r2SCAN meta-GGA run on Ga2Cu3Y (space group Cmmm) finished: volume = 15 Å³/atom
r2SCAN meta-GGA run on Tl3NpBr2F6 (space group P-3m1) finished: energy above hull = 68 meV/atom, cohesive energy = 4.01 eV/atom, density = 6.62 g/cm³, formation energy with spin-orbit coupling = -2.427 eV/atom
HSE06 hybrid DFT run on AgCuInGaTe4 (space group I-4), (110) surface, ending in Te over AgGa, from the bulk band edges finished: surface ionization energy = 5.3 eV
HSE06 hybrid DFT run on W2Ta (space group Cmcm) finished: lowest optical phonon at the zone centre (negative if imaginary) = 125.5 cm⁻¹
DFT (PBEsol) run on Al4Ni2ScLu (space group Amm2), 1 + 1 superlattice finished: density of states within about 0.4 eV of the Fermi level = 0.447 states/eV per atom
r2SCAN meta-GGA run on Al2ErGe2 (space group P-3m1) finished: resistivity at 300 K (a) = 12 μΩ cm, resistivity at 300 K (c) = 120 μΩ cm
r2SCAN meta-GGA run on ZrLa3P5 (space group P63/mcm) finished: formation energy = -1.5 eV/atom
r2SCAN meta-GGA run on AlInSbBi (space group Pmm2), -2.4% biaxial strain in the (010) plane finished: lowest optical phonon at the zone centre (negative if imaginary) = 35.72 cm⁻¹
r²SCAN+SOC run on TmTlSe2 (space group R-3m) finished: undoped conductivity over relaxation time (a, 900 K) = 0.0031 ×10¹⁸ per Ω m s, undoped conductivity over relaxation time (c, 900 K) = 0.0071 ×10¹⁸ per Ω m s
r2SCAN meta-GGA run on Y4GeSe2S (space group P2/m) finished: states at the Fermi level per eV per atom of its element (Y 4d) = 0.53, states at the Fermi level per eV per atom of its element (Ge 4s) = 0.003, states at the Fermi level per eV per atom of its element (Ge 4p) = 0.11, states at the Fermi level per eV per atom of its element (Se 4p) = 0.072, states at the Fermi level per eV per atom of its element (S 3p) = 0.048
r²SCAN+rVV10 run on V4SiSe4 (space group Pbam) finished: net magnetic moment = 0.0 μB/atom
r²SCAN with HSE06 band edges run on sodalite-type Mg4P6N12S, native Mg interstitial, in the growth that favours it most (remark: further charges may be stable) finished: formation energy with Fermi level in mid gap = 2.99 eV
r2SCAN meta-GGA run on CoTm6Te2 (space group P-62m) (remark: 4f moments left out; the magnetic order is undecided) finished: net magnetic moment = 0.2 μB/atom
r²SCAN+rVV10 run on C24H16Br4Cu2FeN8 (space group P-1) finished: nearest neighbours (C–H) = 1.08 Å, nearest neighbours (C–N) = 1.17 Å, nearest neighbours (C–C) = 1.38 Å, nearest neighbours (Cu–C) = 1.87 Å, nearest neighbours (C–Br) = 1.90 Å, nearest neighbours (Fe–N) = 1.90 Å
r²SCAN+U run on K3Pu2O5F2 (space group P-1) finished: volume = 17 Å³/atom
r2SCAN meta-GGA run on ReU2Si3 (space group P63/mmc) finished: states at Fermi level with spin-orbit coupling = 1.27 per eV per atom
r2SCAN meta-GGA run on Nb2Li16ON8 (space group R-3) finished: distance to the next valence band = 0.00 eV
r2SCAN meta-GGA run on Ga3Sr3Ge2SbO14 (space group P321) finished: volume = 14 Å³/atom
r²SCAN+rVV10 run on Bi2ZnMgRb2 (space group Ibam) finished: calculated least direct gap = 0.33 eV, calculated band gap with spin-orbit coupling = 0.00 eV
SCAN+rVV10 run on Al5AgSe8 (space group F-43m) finished: hole mass (harmonic mean over directions) = 0.759 m_e
r2SCAN meta-GGA run on SrCF (space group C2/m) finished: electron mass (at 4° from a) = 0.56 m_e, electron mass (along b) = 1.1 m_e, electron mass (at 4° from the normal to the ab plane) = 1.7 m_e
r²SCAN+rVV10 run on MgGa2O4(001) covered by Ni(001) (remark: this method failed a lab check: a work of adhesion's change between two substrates) finished: work of separation = 1.26 J/m², work of adhesion (at most twice the metal's surface energy) = 1.26 J/m², contact angle = 125 degrees
r²SCAN+rVV10 run on C12H18Au2CuN6 (space group P21) finished: field gradient Vzz (Cu) = -12.1 ×10²¹ V/m², field gradient's asymmetry (Cu) = 0.24, quadrupole coupling size (Cu) = 64.1 MHz, highest NQR line (Cu) = 32.4 MHz
rVV10 run on C6H17BiN2O5 (space group P-1) finished: calculated band gap = 1.0 eV
r2SCAN meta-GGA run on GaZn2SbO6 (space group R3) finished: mean phonon frequency (Zn) = 180 cm-1, mean phonon frequency (Ga) = 223 cm-1, mean phonon frequency (Sb) = 243 cm-1, mean phonon frequency (O) = 460 cm-1
HSE06 hybrid DFT run on Li2Sn2Se3 (space group C2/m) finished: calculated band gap = 0.5 eV
r2SCAN meta-GGA run on Zn4Cu15Ge (space group P4/mmm) finished: resistivity times mean free path along worst axis = 9.65 ×10⁻¹⁶ Ω m²
HSE06 hybrid DFT run on alpha-alumina (space group R-3c), Hf substituting for Al neighboring N substituting for O (remark: Hf_Al–N_O(+4) may not be converged) finished: transition level above valence band (+4/+2) = 0.44 eV, transition level below conduction band (+4/+2) = 7.66 eV
HSE06 hybrid DFT run on RbTl(SH)2 (space group I4/m) finished: calculated least direct gap = 2.79 eV, calculated band gap with spin-orbit coupling = 2.54 eV, calculated least direct gap with spin-orbit coupling = 2.54 eV
r2SCAN meta-GGA run on LiNb3O8 (space group C2/c) finished: elastic constant (C11) = 187 GPa, elastic constant (C12) = 69.6 GPa, elastic constant (C13) = 78.1 GPa, elastic constant (C22) = 165 GPa, elastic constant (C23) = 57.8 GPa, elastic constant (C33) = 207 GPa
r²SCAN+SOC run on BaSrZnP2 (space group Cmc21), holes (remark: The undoped crystal's own electrons and holes change the coefficient by 10 μV/K or more up to 10¹⁸ per cm³ at 900 K, and the second set's often at heavier doping and lower temperature too. Those values hang on the gap, and on giving electrons and holes the same relaxation time. r2SCAN usually makes a gap too narrow. HSE06 gives these bands a gap of 1.28 eV) finished: highest power factor over relaxation time (300 K) = 7.5 ×10¹⁰ W/(m K² s), highest power factor over relaxation time (600 K) = 22 ×10¹⁰ W/(m K² s), highest power factor over relaxation time (900 K) = 35 ×10¹⁰ W/(m K² s)
r2SCAN meta-GGA run on WNb2B2 (space group P4/mbm) finished: field gradient Vzz (B) = 0.15 ×10²¹ V/m², field gradient's asymmetry (B) = 0.98, quadrupole coupling size (B) = 0.143 MHz, highest NQR line (B) = 0.082 MHz